DFT results

r2SCAN+rVV10 run on C8H6N2O5W (P-1) finished: number of 5d electrons per tungsten atom in filled states = 5.1, centre of gravity of the occupied W 5d states with respect to the top of the valence band = -2.12 eV, number of 2p electrons per carbon atom in filled states = 2.4, centre of gravity of the occupied C 2p states with respect to the top of the valence band = -5.57 eV, number of 2p electrons per oxygen atom in filled states = 4.4, centre of gravity of the occupied O 2p states with respect to the top of the valence band = -6.34 eV
r2SCAN+rVV10 run on Mg2Ge3O8 (C2/m, No. 12) finished: average volume per atom = 10.2 Å³ per atom
r2SCAN meta-GGA run on KH2PO3S (Cm, No. 8) finished: Fröhlich polaron constant α of conduction electrons = 2.58, conduction-band polaron binding energy = 143 meV, m*_pol (electron) = 0.77 m_e, averaged LO-phonon energy ELO = 53 meV
r2SCAN meta-GGA run on NiCrTiS4 (Imma) finished: plasma energy ħω_p = 0.99 eV, RMS Fermi velocity = 2.47 ×10⁵ m/s, ρ0 × λ = 129 ×10⁻¹⁶ Ω m², lowest Drude plasma frequency = 0.82 eV, ωp,max = 1.15 eV, figure of merit ρλ along the optimal transport axis = 96.3 ×10⁻¹⁶ Ω m²
HSE06, with r2SCAN's spin-orbit correction run on InGaS2 (R3m), wavelength: 355, thickness: 2000, diameter: 50, bias: 3, gap: HSE06, bands: semilocal finished: computed photodiode Eg = 2.37 eV
r2SCAN meta-GGA run on NaBaAlS3 (Pnma, No. 62), absolute temperature 300 K finished: ω at 50% κph accumulation = 35 1/cm, ω at 90% κph accumulation = 215 1/cm
r2SCAN+rVV10 run on CuCl(110) deposited on Si(110), lattice match 2 finished: interfacial separation energy per unit area = 1.55 J/m^2, closest approach of atoms across the junction = 2.13 Å
HSE06 hybrid DFT run on Mg2SiO4 (Cmc2_1, No. 36), Ho(Mg), 4a site at (0, 0.11, 0) (remark: 4f levels left out) finished: (+/-) defect level above the top of the valence band = 5.70 eV, (+/-) defect level below the bottom of the conduction band = 1.04 eV